DFT results

According to DFT (r2SCAN), hexagonal Ti5FeSb3 (P63/mcm) has a mean Bader charge (Ti) of 1.07 e, a mean Bader charge (Fe) of -0.83 e and a mean Bader charge (Sb) of -1.51 e.

At the DFT (r2SCAN) level, NbMoSi (Pnma) shows a mean Bader basin volume (Nb) of 14.6 Å³, a mean Bader basin volume (Mo) of 16.0 Å³ and a mean Bader basin volume (Si) of 15.8 Å³.

At the sX-LDA level, orthorhombic HfSnO4 (Cmmm) (at a pressure of 7.5 GPa) shows a volume of 11 Å³ per atom.

At the DFT (r2SCAN) level, MgCuIn (Pnma) shows a colour CIELAB (L*) of 81, a colour CIELAB (a*) of 11, a colour CIELAB (b*) of 7 and a colour CIELAB (C*) of 13.

According to DFT-PBEsol, Ca2EuZn2Ga (I4/mmm) has a magnetic moment of 1.2 μB per atom.

At the r²SCAN shifted to the HSE06 gap level, orthorhombic SrPtO3 (Pnma) shows a refractive index at 589 nm (along a) of 3.93, a refractive index at 589 nm (along b) of 4.15 and a refractive index at 589 nm (along c) of 3.94.

According to DFT (r2SCAN), Li3AlSb2 (Ibam) has a quadrupole coupling size (Sb) of 184 MHz and a highest NQR line (Sb) of 54.7 MHz.

According to DFT (r2SCAN), the 99Ru Mössbauer parameters of tetragonal YRuIrSi2 (I-4m2) has an isomer shift against Ru metal (Ru) of -0.34 mm/s, a quadrupole coupling (Ru) of 0.08 mm/s, a field gradient Vzz (Ru) of 1.00 ×10²¹ V/m² and a field gradient's asymmetry (Ru) of 0.00.

According to r²SCAN+U, Li3Ni(BO3)2 (P-1) has an electron mass (at 28° from the normal to the bc plane) of 17 m_e.

According to DFT (r2SCAN), rhombohedral Ag6SeF12 (R-3) has a states at the Fermi level per eV per atom of its element (Ag 4d) of 0.89, a states at the Fermi level per eV per atom of its element (Se 4p) of 0.027 and a states at the Fermi level per eV per atom of its element (F 2p) of 0.19.

According to DFT (r2SCAN), Ag7Si (Fm-3m) has a lowest optical phonon at the zone centre (negative if imaginary) of 16.38 cm⁻¹.

At the DFT (r2SCAN) level, double perovskite NaLa2OsO6 shows a rms displacement along one axis at 0 K (Na) of 0.056 Å, a rms displacement along one axis at 0 K (La) of 0.034 Å, a rms displacement along one axis at 0 K (Os) of 0.027 Å and a rms displacement along one axis at 0 K (O) of 0.058 Å.

At the DFT (r2SCAN) level, tetragonal Cu5ZnP (P4/mmm) shows an electrons per atom (filled shells, Cu 3d) of 9.7, a band centre from the Fermi level (filled shells, Cu 3d) of -3.37 eV, an electrons per atom (filled shells, Zn 3d) of 10, a band centre from the Fermi level (filled shells, Zn 3d) of -7.61 eV, an electrons per atom (filled shells, P 3p) of 4.3 and a band centre from the Fermi level (filled shells, P 3p) of -4.90 eV.

According to HSE06+D3, rhombohedral trinickel tellurate (R3) (remark: D3 may have made this false; near a switch in D3) has a Debye temperature of 571 K.

According to r²SCAN+D3(BJ), monoclinic Zr2PtS4Se2 (C2/m) has a formation energy of -1.3 eV per atom.

At the r²SCAN+rVV10 level, triclinic C7H15B10N (P-1) shows a calculated band gap of 4.2 eV.

According to DFT (r2SCAN), Sc8Co6GaGe (I4/mmm) (remark: doubtful: it includes the strain energy of another functional's geometry) has an energy of mixing from Sc4Co3Ga and Sc4Co3Ge in the P4/mmm structure of -5.706 meV/atom.

At the DFT (r2SCAN) level, orthorhombic CaPtIn4 (Cmcm) shows an elastic constant (C44) of 29.0 GPa, an elastic constant (C55) of 44.3 GPa and an elastic constant (C66) of 24.4 GPa.

At the DFT (r2SCAN) level, Cu2O2F (I4/mmm) shows a permittivity at 633 nm (ε1) of -3.4 and a permittivity at 633 nm (ε2) of 6.3.

At the r²SCAN shifted to the HSE06 gap with spin–orbit coupling level, SrLaBi2S6 (P21/c) shows a refractive index at 589 nm (along b) of 3.31, a refractive index at 589 nm (at 9° from c) of 3.71 and a refractive index at 589 nm (nearly perpendicular to the bc plane) of 3.96.

According to r²SCAN+rVV10, monoclinic ScGeTe3 (P21/m) has a calculated band gap of 0.0 eV.

At the hybrid DFT (HSE06) level, electron transport in tetragonal NdZnAsO (P4/nmm) shows a highest power factor over relaxation time (300 K) of 9.7 ×10¹⁰ W/(m K² s), a highest power factor over relaxation time (600 K) of 35 ×10¹⁰ W/(m K² s) and a highest power factor over relaxation time (900 K) of 72 ×10¹⁰ W/(m K² s).

At the DFT (r2SCAN) level, KSr(BH4)3 (Pna21) shows an energy above hull of 0.0 meV/atom, a cohesive energy of 3.34 eV/atom and a density of 1.54 g/cm³.

According to RPBE, the (001) surface of tetragonal Ba4Zn2O (P4/nmm) has an adsorption energy of N by RPBE of -0.24 eV.

According to r²SCAN+rVV10, cubic RbUS3 (Pm-3m) has an energy above hull of 0.0 meV/atom, a cohesive energy of 4.85 eV/atom and a density of 5.00 g/cm³.

According to DFT (r2SCAN), orthorhombic K3Cu2O4 (Cmcm) (for T = 600 K) has a median free path (heat carriers) of 3.3 nm, a median speed (heat carriers) of 2.6 km/s and a median lifetime (heat carriers) of 1.4 ps.

According to DFT (r2SCAN), H interstitial migration in bixbyite scandium sesquioxide (1+ charge state) (remark: this method missed its lab check) has a migration barrier (in all three dimensions) of 0.93 eV.

At the DFT (r2SCAN) level, rhombohedral Ti5Si (R32) shows a formation energy of -0.3 eV per atom.

At the PET-MAD-S 1.6+D3(BJ) (machine-learned potential) level, trigonal CdHg5S4Te2 (P3m1) (ε = +3% along [11-20], all other strain components zero) (remark: without LO-TO splitting) shows a highest zone-center phonon of 270 cm⁻¹.

At the HSE06 with spin–orbit coupling level, electron transport in orthorhombic CuTaO3 (Pnma) shows a Seebeck coefficient at 300 K (doping 1e+18 per cm³) of -558 μV/K, a Seebeck coefficient at 300 K (doping 1e+19 per cm³) of -369 μV/K, a Seebeck coefficient at 300 K (doping 1e+20 per cm³) of -219 μV/K and a Seebeck coefficient at 300 K (doping 1e+21 per cm³) of -85 μV/K.

At the r²SCAN+rVV10 level, hexagonal InSnBi (P63/mmc) shows a density of 8.53 g/cm³, a cohesive energy of 2.81 eV/atom and a states at Fermi level of 0.437 per eV per atom.

At the r²SCAN+rVV10 level, rhombohedral Y8PTe4Se3 (R-3m) shows a volume of 26 Å³ per atom.